DFT results

## Y3InC [Pm-3m]
PET-OMAD-S (machine-learned potential) results
lowest optical-branch frequency at the BZ center (negative for an imaginary mode): 102.8 cm⁻¹
average linear thermal expansion coefficient at 300 K: 6.742 10⁻⁶/K
Grüneisen parameter at 300 K: 0.958
heat capacity C_p at 300 K: 115.50 J/(mol K)
standard entropy at 298.15 K: 173.65 J/(mol K)

## Pd2AgSn [Fm-3m]
DFT (PBEsol) results
lowest optical-branch frequency at the BZ center (negative for an imaginary mode): 120.9 cm⁻¹
average linear thermal expansion coefficient at 300 K: 14.19 10⁻⁶/K
Grüneisen parameter at 300 K: 2.671
heat capacity C_p at 300 K: 101.12 J/(mol K)
standard entropy at 298.15 K: 167.16 J/(mol K)

## Al2BSb3 [I-4m2]
DFT (r2SCAN) results
lowest optical-branch frequency at the BZ center (negative for an imaginary mode): 62.92 cm⁻¹
average linear thermal expansion coefficient at 300 K: 5.331 10⁻⁶/K
Grüneisen parameter at 300 K: 0.732
heat capacity C_p at 300 K: 131.88 J/(mol K)
standard entropy at 298.15 K: 175.14 J/(mol K)

## NiCo3Si4 [R3]
PET-OMAD-S (machine-learned potential) results
lowest optical-branch frequency at the BZ center (negative for an imaginary mode): 179.9 cm⁻¹
average linear thermal expansion coefficient at 300 K: 9.360 10⁻⁶/K
in-plane (⊥ c) coefficient of linear thermal expansion at 300 K: 9.373 10⁻⁶/K
linear thermal expansion coefficient parallel to the c axis at 300 K: 9.333 10⁻⁶/K
Grüneisen parameter at 300 K: 1.873
heat capacity C_p at 300 K: 173.60 J/(mol K)

## MgYPdAg [F-43m]
DFT (PBEsol) results
lowest optical-branch frequency at the BZ center (negative for an imaginary mode): 72.71 cm⁻¹
average linear thermal expansion coefficient at 300 K: 16.80 10⁻⁶/K
Grüneisen parameter at 300 K: 2.080
heat capacity C_p at 300 K: 100.84 J/(mol K)
standard entropy at 298.15 K: 169.72 J/(mol K)

## CaMgS2 [R-3m]
PET-OMAD-S (machine-learned potential) results
lowest optical-branch frequency at the BZ center (negative for an imaginary mode): 176.9 cm⁻¹
average linear thermal expansion coefficient at 300 K: 14.51 10⁻⁶/K
in-plane (⊥ c) coefficient of linear thermal expansion at 300 K: 15.63 10⁻⁶/K
linear thermal expansion coefficient parallel to the c axis at 300 K: 12.28 10⁻⁶/K
Grüneisen parameter at 300 K: 1.535
heat capacity C_p at 300 K: 93.16 J/(mol K)

## BaMgSbF [P4/nmm]
DFT (PBEsol) results
lowest optical-branch frequency at the BZ center (negative for an imaginary mode): 66.59 cm⁻¹
average linear thermal expansion coefficient at 300 K: 16.67 10⁻⁶/K
Grüneisen parameter at 300 K: 1.320
heat capacity C_p at 300 K: 96.40 J/(mol K)
standard entropy at 298.15 K: 146.12 J/(mol K)

## half-Heusler LiAlGe
DFT (PBEsol) results
lowest optical-branch frequency at the BZ center (negative for an imaginary mode): 292.6 cm⁻¹
average linear thermal expansion coefficient at 300 K: 13.72 10⁻⁶/K
Grüneisen parameter at 300 K: 1.196
heat capacity C_p at 300 K: 66.72 J/(mol K)
standard entropy at 298.15 K: 73.29 J/(mol K)